First-principles data

- orthorhombic Ca1 Sn4 (Imma, no. 74): r2SCAN meta-GGA absorptive part of the interband relative permittivity at 0.5 eV 153, absorptive part of the interband relative permittivity at 0.75 eV 94, absorptive part of the interband relative permittivity at 1 eV 64, absorptive part of the interband relative permittivity at 1.25 eV 45, absorptive part of the interband relative permittivity at 1.5 eV 36, absorptive part of the interband relative permittivity at 2 eV 24
- hexagonal Ca10 Ge3 Pt7 (P6_3/mcm, no. 193): r2SCAN meta-GGA absorptive part of the interband relative permittivity at 0.5 eV 44, absorptive part of the interband relative permittivity at 0.75 eV 31, absorptive part of the interband relative permittivity at 1 eV 32, absorptive part of the interband relative permittivity at 1.25 eV 33, absorptive part of the interband relative permittivity at 1.5 eV 25, absorptive part of the interband relative permittivity at 2 eV 15
- monoclinic Ba2 In1 Sn2 (C2/m, no. 12): r2SCAN meta-GGA absorptive part of the interband relative permittivity at 3 eV 16, absorptive part of the interband relative permittivity at 5 eV 4.9
- orthorhombic Ag5 Ga1 Mg6 (Cmmm, no. 65): r2SCAN meta-GGA absorptive part of the interband relative permittivity at 0.5 eV 105, absorptive part of the interband relative permittivity at 0.75 eV 51, absorptive part of the interband relative permittivity at 1 eV 31, absorptive part of the interband relative permittivity at 1.25 eV 28, absorptive part of the interband relative permittivity at 1.5 eV 32, absorptive part of the interband relative permittivity at 2 eV 17